First-principles data

MgZnNiTi3O9 (P3) | r2SCAN+U (remark: the magnetic order is undecided) | maximum local magnetic moment: 1.69 μ_B | magnetisation μ0M: 0.00 T | energy of the lowest non-ferromagnetic order relative to the ferromagnetic state: 0.0 meV per magnetic atom
Mg2BeCdS4 (R3m), neutral Be vacancy (site 1 of 2), 64-atom cell | HSE06 | computed largest gap near EF: 1.805 eV | computed E_gap (HOMO-LUMO): 1.026 eV | net magnetic moment of the simulation cell (spin only): 2 μ_B | maximum site-projected spin moment: 0.426 μ_B
YSc3O6 (P2_1/m, #11), at 600 K | r²SCAN | cutoff frequency for 50% of the phonon heat transport in 100 nm grains: 114 cm-1 | cutoff frequency for 90% of the phonon heat transport in 100 nm grains: 310 cm-1
Ag2SnCl4 (I41/amd) | r2SCAN+rVV10 shifted to the HSE06 gap | refractive index n (λ → ∞): 2.17 | high-frequency dielectric constant: 4.72 | real part of the complex refractive index at 589 nm: 2.27 | Δn(λ → ∞): 0.038 | birefringence at 589 nm: 0.062 | Abbe no.: 15
TiVSn2S8 (P2/m, #10) | r2SCAN+D3(BJ) | net magnetic moment μ: 0.1 Bohr magnetons per atom
Al2O3–Hf3Al interface | r2SCAN with HSE06 band edges (remark: a learned potential made the glass; doubtful) | p-type barrier height: 4.717 eV
ordered SnTe0.5Se1.5(20-1) surface (Pm, #6), Se termination above Te, from the bulk band edges | HSE06 | conduction band minimum below the vacuum level: 5.3 eV
InAs/MgSe0.8125Te0.1875 on InAs(110) | HSE06+SOC | valence-band edge of InAs above that of MgSe0.8125Te0.1875: 1.293 eV | computed band gap Eg of InAs: 0.300 eV | computed band gap Eg of MgSe0.8125Te0.1875: 2.889 eV
HfRu2Ge (Fm-3m, #225) | PBEsol | computed band gap: 0.0 eV
Ca4MgNi (F-43m, #216) | r²SCAN | ωp,mid/ωp,max (principal values): 1 | total solar absorptance of a smooth, flat surface: 29 % | luminous transmittance in daylight (10 nm film): 44 % | −Re(ε)/Im(ε) at a wavelength of 633 nm: 1.23 | reflectance R at λ = 633 nm: 73 % | polarised reflectance contrast ΔR at 633 nm: 0 points
ScMoGe (Pnma, #62) | r²SCAN | Re(ε) at 633 nm: 8.2 | imaginary permittivity ε″ at 633 nm: 24
SrPdP (P63/mmc), neutral P vacancy, P-rich | r²SCAN | formation energy without structural relaxation: 2.83 eV | change in total magnetic moment: 0.0 μ_B